DFT results

[PET-OMAD-S (machine-learned potential)] PbAgLa2 (Fm-3m): volume of the unit cell (16 atoms) = 464.0 Å³, volume per atom = 29.00 Å³
[r2SCAN+U] RhNiCuO4 (Imma): volume of the unit cell (28 atoms) = 292.9 Å³